DFT results

formula	space group	theory	result
HfSn3S5Se3	R3m	PBEsol	unit cell volume (hexagonal axes) 871.7 Å³; number of atoms in the cell 36
Ba2NaNb4O12	P4/mmm, #123	r²SCAN	unit cell volume 258.0 Å³; number of atoms in the cell 19